Computed values

Ti2Ta3V3 [Immm] | GGA-PBEsol | enthalpy of formation 0.04 eV per atom
Cu4GeP8 [I4_1/a] | r²SCAN shifted to the HSE06 gap | long-wavelength index of refraction 3.65 | high-frequency dielectric constant ε∞ 13.3 | RI at 589 nm 4.52 | Δn (long-wavelength limit) 0.136 | Δn(589 nm) 0.142 | threshold energy for direct absorption of 1 per micrometer 2.14 eV
Ag3Zn4Ga2 [P3m1] | r²SCAN | atomic volume 16.1 A^3/atom
Ca2AuN [Cmcm], (001) surface | r²SCAN+rVV10 | surface formation energy 0.82 J/m^2
AlBP2 [R3m], at 6 GPa | r²SCAN | unit-cell parameter a 3.459 angstrom | unit-cell parameter c 17.62 angstrom | crystal density 2.721 g cm⁻³ | average nearest-neighbour interatomic distance 2.054 angstrom | minimum distance from B to its nearest neighbors 1.949 angstrom | longest B bond length in the first coordination shell 2.085 angstrom
Cu2Al2TeS3 [C2], Al monovacancy | HSE06 (remark: further charges may be stable) | (-/2-) double acceptor level above the valence band 1.08 eV | (-/2-) double acceptor level below the conduction band 1.30 eV | (2-/3-) triple acceptor level above the valence band 1.63 eV | (2-/3-) triple acceptor level below the conduction band 0.75 eV
Pt2Si/Ge (001) contact | r²SCAN | interfacial energy γ 0.57 J/m^2
shandite-type Rh3Pb2Se2 | r²SCAN | temperature coefficient of resistivity at room temperature 0.35 % per K | electrical resistivity at 77 K 18 micro-ohm cm | electrical resistivity ρ at room temperature of a 8 nm wire oriented along the most favourable of the three axes 110 micro-ohm cm | current-weighted electron mean free path at room temperature 3.3 nm | τ_Drude (300 K) 8.3 fs | electronic thermal conductivity κe at room temperature estimated using the Wiedemann-Franz law 8.5 W/(m K)
SrCoPd [P2_1/m] | r²SCAN | enthalpy of formation -0.34 eV per atom
SrB4S7 [Pmn21], at 300 K | r²SCAN | lattice thermal conductivity κL 4.5 W/(m K) | isotopically pure κph 4.6 W/(m K) | phonon thermal conductivity for a grain size of 100 nm 3.1 W/(m K) | lattice contribution to the thermal diffusivity 2.3 mm²/s | CV 1.90 MJ/(m³ K) | heat-capacity-weighted anharmonic phonon linewidth as a percentage of frequency 1.1
C16H15NO5 [P2_1] | r²SCAN+rVV10 | valence-band separation Ev1 − Ev2 0.00 eV
HfNiIrAl(1 1 1) [F-43m], top layer half a plane of Ni, then Al | r²SCAN | work function 4.46 eV
C18H32Cl2N12O4Zn [P-1] | r²SCAN+rVV10 | enthalpy of formation -0.30 eV per atom
Pd8Ge2S [C2/m] | r²SCAN | 4d orbital population per Pd atom (occupied states) 9.3 | occupied Pd 4d band center relative to the Fermi level -3.01 eV | 4s orbital population per Ge atom (occupied states) 1.4 | occupied Ge 4s band center relative to the Fermi level -9.68 eV | 4p orbital population per Ge atom (occupied states) 2.7 | occupied Ge 4p band center relative to the Fermi level -4.45 eV
GeSi7 [P-43m], p-type carriers | r²SCAN + SOC (remark: The undoped crystal's own electrons and holes change the coefficient by 10 μV/K or more up to 10¹⁸ per cm³ at 600 K and up to 10¹⁹ at 900 K, and the second set's often at heavier doping and lower temperature too. Those values hang on the gap, and on giving electrons and holes the same relaxation time. r2SCAN usually makes a gap too narrow. HSE06 gives these bands a gap of 0.94 eV) | thermopower at 600 K for a doping level of 1e+18 cm⁻³ 569 μV/K | thermopower at 600 K for a doping level of 1e+19 cm⁻³ 396 μV/K | thermopower at 600 K for a doping level of 1e+20 cm⁻³ 209 μV/K | thermopower at 600 K for a doping level of 1e+21 cm⁻³ 67 μV/K
BaCaS2 [R-3m], biaxial ε∥ = +0.8%, (0001) plane | HSE06 | lowest zone-center optical phonon frequency (negative if imaginary) 104.3 1/cm
CuAl(SO4)2 [C2/m], p-type carriers | HSE06 + SOC (remark: The holes are so heavy that they may hop rather than move in bands, which the calculation assumes) | thermopower at room temperature for a doping level of 1e+18 cm⁻³ 801 μV/K | thermopower at room temperature for a doping level of 1e+19 cm⁻³ 602 μV/K | thermopower at room temperature for a doping level of 1e+20 cm⁻³ 404 μV/K | thermopower at room temperature for a doping level of 1e+21 cm⁻³ 202 μV/K
PtCu5Au2 [I4/mmm] | r²SCAN | color coordinate L* 83 | a* 1 | b* (CIELAB color) 6 | chroma C* 6
La4Pd3Ga [Pmm2] | r²SCAN | color coordinate L* 76 | a* 1 | b* (CIELAB color) 6 | chroma C* 6
Cu6Zn6In [Immm] | r²SCAN | PDOS(EF) of copper 3d orbitals per eV per atom of Cu 0.054 | PDOS(EF) of zinc 3d orbitals per eV per atom of Zn 0.005 | PDOS(EF) of indium 5s orbitals per eV per atom of In 0.036 | PDOS(EF) of indium 5p orbitals per eV per atom of In 0.35
Ca2Pd2ZnAl [Ibam] | r²SCAN | shear modulus 20.6 GPa | E 55.2 GPa | lateral contraction ratio ν 0.34 | crystal density 5.04 g cm⁻³ | bulk modulus B 56.9 GPa | elastic anisotropy index Aᵁ 0.71
Ca2GeAs2 [P21/c] | r²SCAN | C46 -5.9 GPa
LiYbSe2 [P6_3/mmc] | r²SCAN | atomic volume 23.4 A^3/atom
Cu (111) on SnO2 (110) | r²SCAN+rVV10 | interfacial distance 1.53 angstrom